## P2Br4 (space group P-1), (01-1) surface
r²SCAN+D4 results
surface energy: 0.10 J m⁻²

## KYO₂ (space group R3̄m, No. 166), (0001) face, top layer a half-occupied layer of K, then O
r2SCAN results
remark: The ionisation energy lies outside the usual range, so it may be wrong
surface energy: 0.78 J m⁻²